{"formula": "2H-AlN", "case": "V_{Al}", "xc": "HSE06 hybrid DFT", "remark": "v_Al can rearrange into a lower defect; shallow levels aren't counted", "max. stable charge state [e]": 1, "lowest stable charge state [e]": -3}
{"formula": "diamond cubic Si", "case": "Ag_{Si}", "xc": "HSE06 hybrid DFT", "remark": "shallow levels aren't counted", "max. stable charge state [e]": 1, "lowest stable charge state [e]": -2}
{"formula": "HfO2", "sg": "Pca21", "case": "Si on Hf's site next to Ta on Hf's site", "xc": "HSE06 hybrid DFT", "remark": "the host may rearrange around Si_Hf–Ta_Hf(+3); shallow levels aren't counted", "max. stable charge state [e]": 3}
{"formula": "rutile GeO2", "sg": "P42/mnm", "case": "N on O's site next to a vacancy of O", "xc": "HSE06 hybrid DFT", "remark": "N_O–v_O(+4) may not be converged; shallow levels aren't counted", "max. stable charge state [e]": 4}
{"formula": "sinoite (Si₂N₂O)", "case": "F_{O}–F_{O} pair", "xc": "HSE06 hybrid DFT", "remark": "shallow levels aren't counted", "max. stable charge state [e]": 2, "lowest stable charge state [e]": -2}
{"formula": "beta-Ga₂O₃", "sg": "C2/m", "case": "Zn_{Ga}–Zn_{Ga} pair", "xc": "HSE06 hybrid DFT", "remark": "the host may rearrange around Zn_Ga–Zn_Ga(+1); shallow levels aren't counted", "max. stable charge state [e]": 1}
{"formula": "ordered Hf₀.₅Zr₀.₅O₂", "sg": "Pc", "case": "Mg_{Hf}–V_{O} pair, ordered alloy", "xc": "HSE06 hybrid DFT", "remark": "the host may rearrange around Mg_Hf–v_O(+2); a lower state of Mg_Hf–v_O(+2) may be missing; shallow levels aren't counted", "max. stable charge state [e]": 2}